crystal	space group	method	longest H–X distance (X = first-shell neighbor) [Å]
C$_{12}$H$_{14}$Ru	P2$_1$2$_1$2$_1$	r2SCAN+D3(BJ)	1.099